{"formula": "La2S3", "sg": "R-3c", "xc": "r²SCAN+rVV10", "energy above hull [meV/atom]": 104, "cohesive energy [eV/atom]": 5.97, "density [g/cm³]": 4.23, "expt.": "La2S3 (phase not stated): cohesive energy = 6.04 eV per atom (heats of formation), density = 5000 kg/m³"}
{"formula": "RbCdPuBr6 (rubidium cadmium plutonium bromide)", "sg": "P-31c, trigonal", "xc": "r²SCAN+rVV10", "electron mass (in the ab plane) [m_e]": 35}
{"formula": "Sr2GeN2", "sg": "Cmce", "case": "holes", "xc": "HSE06+SOC", "Seebeck coefficient at 300 K (doping 1e+18 per cm³) [μV/K]": -7, "Seebeck coefficient at 300 K (doping 1e+19 per cm³) [μV/K]": 19, "Seebeck coefficient at 300 K (doping 1e+20 per cm³) [μV/K]": 60, "Seebeck coefficient at 300 K (doping 1e+21 per cm³) [μV/K]": 22}
{"formula": "BaCu2Ge2O7", "sg": "Pnma", "xc": "DFT (r2SCAN)", "electron mass (along c) [m_e]": 3.0, "electron mass (along a) [m_e]": 34}